{"formula": "Na1 O6 Re2", "sg": "Fm-3m", "xc": "DFT (r2SCAN)", "magnetization M [Bohr magnetons per atom]": 0.00}